DFT results

compound; space group; functional; conventional cell volume (Z = 1) [Å³]
Hg3Ga2S2Br4; P-1; r²SCAN+rVV10; 304.7